Calculated properties

Calculations on Fe$_{2}$Ni$_{8}$B in Immm with r²SCAN yield a distance between the nearest nickel and boron atoms of 1.94 Å, a distance between the nearest iron and nickel atoms of 2.45 Å and a Ni–Ni nearest-neighbor distance of 2.45 Å.